First-principles data

Task: estimate the optB86b-vdW result for PdAgZnIn [F-43m].
Answer: cell volume V 267.1 Å³ and number of atoms in the cell 16

Q: What does r2SCAN give for Ca5Ga6O14 [Cmc21]?
A: The cell volume V is 1356 Å³ and the number of formula units Z is 4.

Q: What does PBEsol give for RuNiCu3 [I4mm]?
A: The cell volume V (10 atoms) is 116.2 Å³ and the volume per atom is 11.62 Å³.

Task: estimate the r2SCAN result for NaLaTi2O6 [P4/mmm].
Answer: cell volume V 117.0 Å³ and number of formula units Z 1

Task: estimate the WC result for Al3In2As5 [Imm2].
Answer: cell volume V (20 atoms) 496.5 Å³

Q: What does r2SCAN give for kotulskite (PdTe) [P63/mmc]?
A: The cell volume V (4 atoms) is 86.89 Å³.

Q: What does PET-OMAD-S+D3(BJ) (machine-learned potential) give for CaAgAuGeS4 [C2]?
A: The cell volume V is 327.0 Å³, the number of formula units Z is 2 and the volume per atom is 20.44 Å³.

Task: estimate the r2SCAN result for NpOs2Si2 [I4/mmm].
Answer: cell volume V (10 atoms) 168.7 Å³ and volume per atom 16.87 Å³

Task: estimate the r2SCAN+rVV10 result for Hf3RuN4 [Cmmm].
Answer: cell volume V 180.9 Å³, number of atoms in the cell 16 and volume per atom 11.31 Å³

Task: estimate the r2SCAN result for NiB [Cmcm].
Answer: cell volume V (Z = 4) 63.20 Å³

Task: estimate the HSE06 result for LaAuGa2Al4 [P4/mmm].
Answer: cell volume V (Z = 1) 155.7 Å³ and volume per atom 19.46 Å³

Task: estimate the HSE06 result for MgWN2 [R3m].
Answer: cell volume V (hexagonal axes, 12 atoms) 116.2 Å³

Task: estimate the WC result for Mg2CdZn2S5 [I-4m2].
Answer: cell volume V 433.9 Å³ and number of atoms in the cell 20

Task: estimate the r2SCAN result for In2Ga3AsSb4 [Imm2].
Answer: cell volume V (20 atoms) 600.1 Å³ and volume per atom 30.00 Å³

Task: estimate the SevenNet-0 (machine-learned potential) result for Ba2Ru2O7 [Fd-3m].
Answer: cell volume V (88 atoms) 1264 Å³

Q: What does r2SCAN give for Hf4InSnC2 [P-6m2]?
A: The cell volume V is 139.6 Å³, the number of formula units Z is 1 and the volume per atom is 17.45 Å³.